Simulation summary

Calculations on threefold vacancy beside Sc in ZrO2 at Δμ(O) = −4 eV with VASP (PBEsol, Makov-Payne) (remark: Fermi level 2 eV below the conduction edge) yield an E^f of 0.419 eV.